DFT results

With PET-OMAD-S (machine-learned potential), we obtain for Cd1 Ge1 N2 in R3m, No. 160 an entropy at 298.15 K of 90.20 J/(mol K).
Calculations on B2 HfRu with GGA-PBE yield a mean linear thermal expansion coefficient at 300 K of 6.715 10⁻⁶/K, a mean Grüneisen parameter at 300 K of 1.710, a heat capacity at constant pressure at 300 K of 48.46 J/(mol K) and an entropy at 298.15 K of 69.40 J/(mol K).
When KBr (Fm-3m) is measured, the linear thermal expansion coefficient is 43 10⁻⁶/K (293 to 333 K), the Grüneisen parameter is 1.49 (high-temperature limit, thermal expansion data), the heat capacity is 52.3 J/(mol K) (298 K) and the standard entropy is 95.9 J/(mol K) (cubic, 298 K). Calculations on rock-salt KBr in Fm-3m with GGA-PBEsol yield a mean linear thermal expansion coefficient at 300 K of 40.24 10⁻⁶/K, a mean Grüneisen parameter at 300 K of 1.616, a heat capacity at constant pressure at 300 K of 51.92 J/(mol K) and an entropy at 298.15 K of 96.42 J/(mol K).
With a learned potential, quasi-harmonic to first order, at constant pressure, on a structure that the potential relaxed and DFT didn't, we obtain for B6 Ca1 Co6 Ni6 in R$\bar{3}$m, No. 166 a heat capacity at constant pressure at 300 K by a learned potential of 390 J/(mol K).
With PET-OMAD-S (machine-learned potential), we obtain for Mg3 O4 Zn1 in Cm, No. 8 a mean linear thermal expansion coefficient at 300 K of 3.522 10⁻⁶/K, a mean Grüneisen parameter at 300 K of 0.482, a heat capacity at constant pressure at 300 K of 151.28 J/(mol K) and an entropy at 298.15 K of 139.04 J/(mol K).
As measured, La2O2S (hexagonal, P-3m1) at ambient pressure has a linear thermal expansion coefficient of 3 10⁻⁶/K (single crystal, in the basal plane). Calculations on hexagonal La$_{2}$O$_{2}$S in P$\bar{3}$m1, No. 164 (at p = 16 GPa) with PET-OMAD-S (machine-learned potential) yield a lowest optical phonon at the zone centre (negative if imaginary) of 110.7 cm⁻¹, a mean linear thermal expansion coefficient at 300 K of 6.975 10⁻⁶/K, a mean Grüneisen parameter at 300 K of 1.391, a heat capacity at constant pressure at 300 K of 108.95 J/(mol K) and an entropy at 298.15 K of 125.65 J/(mol K).
With PET-MAD, harmonic, on a structure that the potential relaxed and DFT didn't, we obtain for AcCdInO4 in Pnma a ratio of the lowest phonon gap's upper edge to its lower (1 if there is no gap) by a learned potential of 1.08, a zero-point energy by a learned potential of 48.9 meV per atom and a vibrational entropy at 298 K by a learned potential of 187.6 J/(mol K).
As measured, KI (Fm-3m) has a linear thermal expansion coefficient of 43 10⁻⁶/K (rock-salt), a Grüneisen parameter of 1.63 (298 K, thermal expansion), a heat capacity of 52.9 J/(mol K) (298 K) and a standard entropy of 106.3 J/(mol K) (298.15 K). With GGA-PBEsol, we obtain for rock-salt KI a mean linear thermal expansion coefficient at 300 K of 40.78 10⁻⁶/K, a mean Grüneisen parameter at 300 K of 1.575, a heat capacity at constant pressure at 300 K of 52.12 J/(mol K) and an entropy at 298.15 K of 106.78 J/(mol K).
With GGA-PBEsol, we obtain for AuAg2In in P-3m1 an entropy at 298.15 K of 190.88 J/(mol K).
With a learned potential, harmonic, on a structure that the potential relaxed and DFT didn't, we obtain for K1 N4 Nb2 Rb1 in Pbca, No. 61 a zero-point energy by a learned potential of 60.2 meV per atom and a vibrational entropy at 298 K by a learned potential of 204.0 J/(mol K).
Calculations on La3 Li1 Sb2 Te2 in P4/mmm, No. 123 with a learned potential, quasi-harmonic to first order, at constant pressure, on a structure that the potential relaxed and DFT didn't yield a heat capacity at constant pressure at 300 K by a learned potential of 197.6 J/(mol K).
With PET-OMAD-S (machine-learned potential), we obtain for Na1 S2 Y1 in R$\bar{3}$m, No. 166 (at p = 2 GPa) a lowest optical phonon at the zone centre (negative if imaginary) of 138.7 cm⁻¹, a mean linear thermal expansion coefficient at 300 K of 6.612 10⁻⁶/K, a mean Grüneisen parameter at 300 K of 0.618, a heat capacity at constant pressure at 300 K of 92.68 J/(mol K) and an entropy at 298.15 K of 118.36 J/(mol K).
Calculations on Al5 Rh1 Y3 in P$\bar{6}$2m, No. 189 with PET-MAD, by thermodynamic integration yield a melting point by a universal potential of 1503 K, a heat of fusion by a universal potential of 207.9 kJ/mol and a change of volume on melting by a universal potential of 5.2 %.
With GGA-PBEsol, we obtain for half-Heusler HfNiSn a mean linear thermal expansion coefficient at 300 K of 7.901 10⁻⁶/K, a mean Grüneisen parameter at 300 K of 1.563, a heat capacity at constant pressure at 300 K of 71.46 J/(mol K) and an entropy at 298.15 K of 99.00 J/(mol K).
Calculations on Au3 Bi2 K3 in R$\bar{3}$m, No. 166 with a learned potential, harmonic, on a structure that the potential relaxed and DFT didn't yield a ratio of the lowest phonon gap's upper edge to its lower (1 if there is no gap) by a learned potential of 1, a zero-point energy by a learned potential of 15.9 meV per atom and a vibrational entropy at 298 K by a learned potential of 409.6 J/(mol K).
With PBEsol, harmonic, we obtain for Li10Ca2O7 in P-3m1 a ratio of the lowest phonon gap's upper edge to its lower (1 if there is no gap) by PBEsol of 1, a zero-point energy by PBEsol of 73.4 meV per atom, a vibrational entropy at 298 K by PBEsol of 272 J/(mol K) and a harmonic heat capacity at 298 K by PBEsol of 350 J/(mol K).